{"formula": "LiGeBO3", "sg": "Cc", "xc": "r²SCAN", "density [g/cm³]": 3.17, "decomposition energy ΔEd (compound minus competing phases) [meV/atom]": 113, "cohesive energy (E_coh) [eV per atom]": 5.42}
{"formula": "Bi4Te5S", "sg": "Cm", "xc": "r2SCAN+rVV10", "in-plane effective electron mass m*e,∥ [m0]": 0.15, "n-type DOS effective mass [m0]": 0.26, "electron effective density of states (Nc) at 300 K [cm⁻³]": 3.3e+18, "gap to the next-higher conduction band [eV]": 0.31, "effective mass of holes [m0]": 0.25, "in-plane hole effective mass [m0]": 0.20}
{"formula": "PbCoRuO6", "sg": "P312", "case": "under 2 GPa pressure", "xc": "MACE-MPA-0 (machine-learned potential)", "volume per atom [Å^3/atom]": 12.3}
{"formula": "ScBiS3(10-2)", "sg": "P21/m", "case": "terminated by S (out of ScS) over BiS, Sc (out of ScS) and S, from the bulk band edges", "xc": "r2SCAN+rVV10", "surface electron affinity (EA) [eV]": 4.78}
{"formula": "TaV5N10", "sg": "Cm", "xc": "r²SCAN", "density [g/cm³]": 5.437, "mean NN distance [angstrom]": 1.847, "lattice parameter a [angstrom]": 9.640, "cell parameter along the b axis [angstrom]": 3.756, "length of lattice vector c [angstrom]": 9.715, "lattice parameter β (conventional cell) [degrees]": 91.54}
{"formula": "Sc4C2TeSe", "sg": "P-6m2", "xc": "r²SCAN", "remark": "metallic, and in good metals electrons carry most of the heat", "Pugh's ductility index (B/G)": 1.50, "longitudinal acoustic velocity [km s⁻¹]": 6.64, "vt [km s⁻¹]": 3.95, "average speed of sound [km s⁻¹]": 4.37, "characteristic Debye temperature Θ [K]": 503, "minimum lattice thermal conductivity κ_min [W/mK]": 1.2}
{"formula": "Hg2Ge2AsP3", "sg": "C2", "case": "Ge_Hg center, growth conditions giving the lowest defect formation energy", "xc": "r2SCAN with HSE06 band edges", "ΔHf (EF = E_VBM + Eg/2) [eV]": 0.56}
{"formula": "AgAu2", "sg": "I41/amd", "xc": "r²SCAN", "4d orbital population per Ag atom (occupied states)": 9.9, "occupied Ag 4d band center relative to the Fermi level [eV]": -4.59, "5d orbital population per Au atom (occupied states)": 9.8, "occupied Au 5d band center relative to the Fermi level [eV]": -4.30}